Computed values

When ThIn3 in Pm-3m, no. 221 is calculated with r²SCAN, the magnetic moment per formula unit is 0.00 μB.

When Sn3Se2S in Pnma is calculated with r²SCAN+rVV10, the total spin moment is 0.00 μB/formula unit.

We ran r²SCAN on Fe2PdAl2B2 in Cmmm, no. 65 and found that its total moment μ_tot is 0.00 μB per formula unit.

When BaCaVO4 in I4mm, no. 107 is calculated with DFT-LDA (remark: another spin order may be lower), the total spin moment per formula unit is 0.79 μB.

When BaLaO2 in P2/m, no. 10 is calculated with r²SCAN, the magnetic moment per formula unit is 0.00 μB.

We ran LDA (VWN) on Sc6CuP2 in P-62m, no. 189 and found that its magnetic moment is 0.05 μB/formula unit.

When TlLaSe4 in P4/n, no. 85 is calculated with r²SCAN, the total magnetic moment per formula unit is 0.00 μB.

When monostrontium ruthenate in Imma, no. 74 is calculated with revPBE, the net magnetisation per formula unit is 1.89 μ_B.

When chromium diantimonide in Pnn2, no. 34 is calculated with LAK, the net magnetisation per formula unit is 0.00 μ_B.

We ran r²SCAN on Cd15Be8ZrO24 in P1, no. 1 and found that its net magnetisation per formula unit is 0.00 μ_B.

We ran r²SCAN+rVV10 on Cd2PI in I-42d and found that its total magnetic moment per formula unit is 0.00 μB.

We ran r²SCAN on Ag2RuCO2F6 in P-1, no. 2 (remark: the magnetic order is undecided) and found that its total spin moment is 2.00 μB/formula unit.

We ran r²SCAN on FeVO3 in R-3, no. 148 and found that its total spin moment per formula unit is 3.0 μB.

We ran r²SCAN+U+rVV10 on Ca3Fe2O5Br2 in I4/mmm and found that its net magnetic moment is 0.00 μB per formula unit.

We ran r²SCAN on Ba2Pd6Si in Fm-3m and found that its magnetic moment is 0.00 μB per formula unit.

When SrRu2GaGe in Fdd2, no. 43 is calculated with GGA-PBE, the total moment μ_tot is 0.00 μB per formula unit.

We ran DFT-LDA on CdMnSi in P4/nmm and found that its total magnetic moment per formula unit is 0.00 μB.

When Ac3ThBi4 in R-3m, no. 166 is calculated with r²SCAN, the total spin moment per formula unit is 0.00 μB.

When CuH4CoO4 in P-1, no. 2 is calculated with LDA+U (remark: another spin order may be lower), the total magnetic moment is 4.0 μB/formula unit.

When Cs2BiCuCl6 in P4mm is calculated with HSEsol, the magnetic moment per formula unit is 0.00 μB.

When YMn2Si2 in I4/mmm, no. 139 is calculated with WC (remark: other calculations of this phase find no net moment), the magnetic moment is 3.36 μB/formula unit.

When BaCuAuF6 in C2, no. 5 is calculated with r²SCAN+D3(BJ), the total magnetic moment is 0.00 μB per formula unit.

When SrCa2GeS4 in Cm, no. 8 is calculated with r²SCAN+rVV10, the total magnetic moment is 0.00 μB per formula unit.

When Na4CuAgBi2 in C2/m, no. 12 is calculated with r²SCAN+rVV10, the net magnetic moment is 0.00 μB per formula unit.